Calculated properties

KSrZnF6 (No. 74)
functional: r2SCAN
conduction-band density-of-states effective mass: 18 mₑ
effective conduction band density of states (300 K): 1.9e+21 cm^-3
hole effective mass mh*: 3.3 mₑ
density of states effective mass of holes: 4.5 mₑ
valence-band effective DOS at 300 K: 2.4e+20 cm^-3
VB1–VB2 splitting in the spin channel of the VBM: 0.02 eV

AgPdSn2F11 (No. 12)
functional: r2SCAN
conduction-band density-of-states effective mass: 5.0 mₑ
effective conduction band density of states (300 K): 2.8e+20 cm^-3
energy distance to the next-lowest conduction band with the same spin orientation: 0.22 eV
hole effective mass mh*: 5.2 mₑ
density of states effective mass of holes: 12 mₑ
valence-band effective DOS at 300 K: 1.1e+21 cm^-3

MnP4 (Cc)
functional: r2SCAN
conduction-band density-of-states effective mass: 6.7 mₑ
effective conduction band density of states (300 K): 4.3e+20 cm^-3
energy of the next conduction band above the lowest one: 0.09 eV
hole effective mass mh*: 1.5 mₑ
density of states effective mass of holes: 1.7 mₑ
valence-band effective DOS at 300 K: 5.8e+19 cm^-3

CsAgOsBr6 (No. 149)
functional: r2SCAN+rVV10
conduction-band density-of-states effective mass: 12 mₑ
effective conduction band density of states (300 K): 1.1e+21 cm^-3
energy distance to the next-lowest conduction band with the same spin orientation: 0.06 eV
hole effective mass mh*: 4.2 mₑ
density of states effective mass of holes: 5.1 mₑ
valence-band effective DOS at 300 K: 2.9e+20 cm^-3

Cs3CaMg2Br9 (No. 164)
functional: r2SCAN+rVV10
conduction-band density-of-states effective mass: 0.34 mₑ
effective conduction band density of states (300 K): 5.1e+18 cm^-3
energy of the next conduction band above the lowest one: 1.13 eV
hole effective mass mh*: 1.6 mₑ
density of states effective mass of holes: 6.2 mₑ
valence-band effective DOS at 300 K: 3.9e+20 cm^-3

Cs2AgCrBr6 (Fm-3m)
functional: r2SCAN+U+rVV10
conduction-band density-of-states effective mass: 0.71 mₑ
effective conduction band density of states (300 K): 1.5e+19 cm^-3
energy distance to the next-lowest conduction band with the same spin orientation: 0.52 eV
hole effective mass mh*: 0.77 mₑ
density of states effective mass of holes: 4.4 mₑ
valence-band effective DOS at 300 K: 2.3e+20 cm^-3

RbIn(SeO4)2 (R-3)
functional: r2SCAN
conduction-band density-of-states effective mass: 0.57 mₑ
effective conduction band density of states (300 K): 1.1e+19 cm^-3
energy of the next conduction band above the lowest one: 1.58 eV
hole effective mass mh*: 4.7 mₑ
density of states effective mass of holes: 7.0 mₑ
valence-band effective DOS at 300 K: 4.7e+20 cm^-3

IO2F (No. 19)
functional: r2SCAN+rVV10
conduction-band density-of-states effective mass: 1.7 mₑ
effective conduction band density of states (300 K): 5.8e+19 cm^-3
energy of the next conduction band above the lowest one: 0.00 eV
hole effective mass mh*: 2.3 mₑ
density of states effective mass of holes: 3.6 mₑ
valence-band effective DOS at 300 K: 1.7e+20 cm^-3

K3Na2SnP3 (Cmce)
functional: r2SCAN+rVV10
conduction-band density-of-states effective mass: 0.25 mₑ
effective conduction band density of states (300 K): 3.1e+18 cm^-3
energy of the next conduction band above the lowest one: 0.21 eV
hole effective mass mh*: 2.3 mₑ
density of states effective mass of holes: 2.6 mₑ
valence-band effective DOS at 300 K: 1e+20 cm^-3

K8As2Te (No. 71)
functional: r2SCAN+rVV10
conduction-band density-of-states effective mass: 0.21 mₑ
effective conduction band density of states (300 K): 2.4e+18 cm^-3
energy of the next conduction band above the lowest one: 1.03 eV
hole effective mass mh*: 4.8 mₑ
density of states effective mass of holes: 13 mₑ
valence-band effective DOS at 300 K: 1.1e+21 cm^-3

FeON (No. 139)
functional: r2SCAN
conduction-band density-of-states effective mass: 9.0 mₑ
effective conduction band density of states (300 K): 6.8e+20 cm^-3
energy distance to the next-lowest conduction band with the same spin orientation: 0.04 eV
hole effective mass mh*: 2.5 mₑ
density of states effective mass of holes: 3.6 mₑ
valence-band effective DOS at 300 K: 1.7e+20 cm^-3

KAm(NH2)4 (No. 15)
functional: r2SCAN
conduction-band density-of-states effective mass: 3.4 mₑ
effective conduction band density of states (300 K): 1.6e+20 cm^-3
energy distance to the next-lowest conduction band with the same spin orientation: 0.10 eV
opposite-spin CB edge relative to the overall CB minimum: 0.99 eV
hole effective mass mh*: 9.8 mₑ
density of states effective mass of holes: 5.2 mₑ